When geversite (PtSb₂) is calculated with GGA-PBEsol, the density of states within about 0.4 eV of the Fermi level is 0.176 states/eV per atom, the shear modulus (Hill average) is 61.70 GPa, the Young's modulus (Hill average) is 158.3 GPa, the elastic constant C11 is 235.7 GPa, the elastic constant C12 is 64.37 GPa and the elastic constant C44 is 49.42 GPa. When it is measured, the C11 is 260 GPa (pyrite, single crystal, 298 K, ultrasonic pulse-echo), the C12 is 68 GPa (pyrite, single crystal, 298 K, ultrasonic pulse-echo) and the C44 is 59 GPa (pyrite, single crystal, 298 K, ultrasonic pulse-echo).
When Ta (Im3̄m) is calculated with WC, the density of states within about 0.4 eV of the Fermi level is 1.276 states/eV per atom.
When a neutral Li-on-Hg antisite in LiHg2Bi (Fm-3m) (32-atom cell) is calculated with PBE+D3, the density of states within about 0.4 eV of the Fermi level is 0.326 states/eV per atom.
When Na₂HgSn (F4̄3m) is calculated with r2SCAN meta-GGA, the density of states within about 0.4 eV of the Fermi level is 0.136 states/eV per atom.
When Ta₂VB₆ (R3̄m) is calculated with r2SCAN meta-GGA, the density of states within about 0.4 eV of the Fermi level is 0.386 states/eV per atom and the energy of mixing from TaB2 and VB2 in the P6/mmm structure is 11.47 meV/atom.
We ran r2SCAN meta-GGA on L12 PdPt₃ (remark: doubtful: the average over energy may be far from the value at the Fermi level itself, and can even change the other way) and found that its density of states within about 0.4 eV of the Fermi level is 1.452 states/eV per atom.
We ran GGA-PBEsol on LiMn2O3 (C2/c) (+3% biaxial strain in the (100) plane, other dimensions held) (remark: not the ground state; doubtful) and found that its density of states within about 0.4 eV of the Fermi level is 0.368 states/eV per atom, its spin polarisation near the Fermi level is 9.39 % and its energy relative to the unstrained cell is 17.20 meV/atom.
We ran GGA-PBEsol on an arsenic dopant on a nitrogen site (As_N) (next to 2 Hf and 4 Zr) in HfZrN₂ (P4/mmm) (1 out of 16) and found that its density of states within about 0.4 eV of the Fermi level is 0.305 states/eV per atom.
We ran optB88-vdW on Pb substituting for Ag (11-fold site) in Ag2CuSn (P21/m) (under -1.2% of biaxial strain in the (001) plane (on the ordered crystal's own axes), 25% Pb) and found that its density of states within about 0.4 eV of the Fermi level is 0.325 states/eV per atom.
We ran LAK on B2 YTl and found that its density of states within about 0.4 eV of the Fermi level is 0.575 states/eV per atom.
We ran r2SCAN meta-GGA on MoAl₅ (P6₃22) and found that its density of states within about 0.4 eV of the Fermi level is 0.187 states/eV per atom.
When Co₃Ni₅Ge₂Si₂ (P3m1) (cell parameters taken from Pt₃Ni₅Ge₂Si₂) is calculated with r2SCAN meta-GGA, the density of states within about 0.4 eV of the Fermi level is 0.780 states/eV per atom.
When Al (Fmmm) is calculated with GGA-PBE, the density of states within about 0.4 eV of the Fermi level is 0.388 states/eV per atom.
We ran optB86b-vdW on skutterudite LaFe₄As₁₂ (remark: doubtful) and found that its density of states within about 0.4 eV of the Fermi level is 0.339 states/eV per atom and its spin polarisation near the Fermi level is -33.27 %.
We ran DFT-LDA on AuCu3-type YSn₃ and found that its density of states within about 0.4 eV of the Fermi level is 0.500 states/eV per atom.
We ran GGA-PBEsol on neutral calcium on the mercury site (Ca_Hg) in CaHg (Cmmm) (+1% biaxial strain in the (110) plane, 32-atom supercell) and found that its density of states within about 0.4 eV of the Fermi level is 0.625 states/eV per atom.
When W (Im-3m) is calculated with rev-vdW-DF2, the density of states within about 0.4 eV of the Fermi level is 0.502 states/eV per atom.
When Mg5Al3 (Amm2) is calculated with GGA-PBE, the density of states within about 0.4 eV of the Fermi level is 0.421 states/eV per atom.
When a gallium dopant on a cadmium site (Ga_Cd) in antiperovskite Ni₃CdC (1 out of 8) is calculated with r2SCAN meta-GGA (remark: doubtful), the density of states within about 0.4 eV of the Fermi level is 0.585 states/eV per atom.
We ran GGA-PBEsol on Fe substituting for V in VSiC2 (R3m) (1 in 7) and found that its density of states within about 0.4 eV of the Fermi level is 0.466 states/eV per atom, its spin polarisation near the Fermi level is -15.14 %, its net spin moment of the cell is 1.897 μB and its largest spin moment on one atom is 1.863 μB.
We ran GGA-PBE on VMo2B6 (R-3m) and found that its density of states within about 0.4 eV of the Fermi level is 0.496 states/eV per atom.
We ran LAK on an aluminum dopant on a zirconium site (Al_Zr) in TaZrSe₄ (C2/c) (25% Al doping) and found that its density of states within about 0.4 eV of the Fermi level is 0.330 states/eV per atom.
When an antimony dopant on an iridium site (Sb_Ir) in pyrite-type IrS₂ (25% Sb doping) is calculated with GGA-PBEsol, the density of states within about 0.4 eV of the Fermi level is 0.519 states/eV per atom.
We ran GGA-PBEsol on a neutral vacancy on the molybdenum sublattice (V_Mo) in Ti₂MoSi₆ (C222) (36-atom supercell) and found that its density of states within about 0.4 eV of the Fermi level is 0.361 states/eV per atom.